Simulation summary

Task: estimate the r2SCAN+DMFT at 600 K with a fixed double counting result for Nb1 Se6 V2 (P-31m) (double counting: fixed, bands: r2scan, kelvin: 600).
Answer: magnetic ions' share of the states at the poorer edge of the gap by DMFT, taken as 0 if there is no gap or a wide band sets it 0.00 %